When Nb2ZnZr2 (space group I4/mmm) (spin-orbit: if heavy) is calculated with isotropic Eliashberg theory in r²SCAN, the superconducting temperature by isotropic Eliashberg theory in r2SCAN, with any correction for spin-orbit coupling is 9.5 K.

We ran isotropic Eliashberg theory in r²SCAN on Co7Si6Ti4 (space group Im-3m) and found that its superconducting temperature by isotropic Eliashberg theory in r2SCAN, with any correction for spin-orbit coupling is 0.0 K.